Task: estimate the r2SCAN+U result for Bi<sub>3</sub>Mn<sub>2</sub>O<sub>14</sub>Sb<sub>3</sub> (space group R-3m, No. 166).
Answer: electron density-of-states effective mass 0.38 m₀, effective density of states in the conduction band at 300 K 5.9e+18 cm^-3, energy separation to the next conduction band of the same spin 0.67 eV, ΔE from CBM to opposite-spin CBM 0.21 eV, hole effective mass 3.0 m₀ and effective hole mass for density of states calculations 3.3 m₀

Task: estimate the r2SCAN+rVV10 result for Ho<sub>5</sub>NiSb<sub>2</sub> (space group Pnma, No. 62).
Answer: formation energy from the elements -0.87 eV/atom

Task: estimate the r2SCAN result for Ag<sub>2</sub>Ca<sub>2</sub>Sn<sub>3</sub> (space group Cmcm, No. 63).
Answer: ε<sub>2</sub>^inter(0.5 eV) 20, ε<sub>2</sub>^inter(0.75 eV) 15, ε<sub>2</sub>^inter(1 eV) 12, ε<sub>2</sub>^inter(1.25 eV) 13, ε<sub>2</sub>^inter(1.5 eV) 12 and ε<sub>2</sub>^inter(2 eV) 21

Task: estimate the r2SCAN result for Ni<sub>9</sub>SrY<sub>2</sub> (space group R-3m, No. 166).
Answer: PDOS(E<sub>F</sub>) of strontium 4d orbitals per eV per atom of Sr 0.28, PDOS(E<sub>F</sub>) of yttrium 4d orbitals per eV per atom of Y 0.37 and PDOS(E<sub>F</sub>) of nickel 3d orbitals per eV per atom of Ni 0.69

Q: What does r2SCAN give for GePb<sub>3</sub>Pr<sub>4</sub>Tm (space group Cmc2<sub>1</sub>, No. 36)?
A: The volume is 30.9 A^3/atom.

Task: estimate the r2SCAN result for Ag<sub>2</sub>O<sub>3</sub> (space group Fdd2, No. 43) (at 600 K).
Answer: phononic part of the thermal conductivity for heat flow along the crystallographic a axis 15 W m-1 K-1, lattice thermal conductivity κ<sub>l</sub> in the b direction 11 W m-1 K-1 and c-axis lattice thermal conductivity 5.7 W m-1 K-1

Task: estimate the r2SCAN result for the 119Sn Mössbauer spectrum of FrLiSnF6 (space group P312).
Answer: δ<sub>IS</sub> (Sn, rel. to CaSnO<sub>3</sub> or SnO<sub>2</sub>) -0.24 mm/s, QS(Sn) -0.08 mm/s, principal EFG component V<sub>zz</sub> at the Sn site 1.01 ×10²¹ V/m² and electric field gradient asymmetry η at the tin nucleus 0.00

Task: estimate the r2SCAN+D3(BJ)-ATM result for a CuY<sub>3</sub>Zn<sub>2</sub>(101) slab (space group P4/mmm, No. 123) (9.9 Å film).
Answer: surface energy per unit area 1.54 J/m2

Task: estimate the r2SCAN result for LaY2ScSe4 (space group P2/m).
Answer: volume 24.3 A^3/atom

Task: estimate the HSE06 result for CaH2At2 (space group C2/m).
Answer: computed energy band gap 4.37 eV

Q: What does HSE06 give for Al<sub>4</sub>As<sub>3</sub>Ga<sub>2</sub>Sb<sub>3</sub> (space group C2, No. 5)?
A: The computed min. direct gap is 1.61 eV.

Task: estimate the r2SCAN+U result for Al<sub>2</sub>Ni<sub>2</sub>O<sub>5</sub> (space group C2/m, No. 12).
Answer: net magnetization 0.00 Bohr magnetons per atom